[r2SCAN] LaRhSi₃ [I4mm]: energy width ΔE of the hyperbolic window = 0.00 eV, average interband contribution to Im(ε) in the 800–2500 nm range = 32
[r2SCAN] CuZn₂Ga₈ [P4/mmm]: energy width ΔE of the hyperbolic window = 0.00 eV, average interband contribution to Im(ε) in the 800–2500 nm range = 89
[r2SCAN] LuRe₂ [P6₃/mmc]: energy width ΔE of the hyperbolic window = 0.00 eV, average interband contribution to Im(ε) in the 800–2500 nm range = 50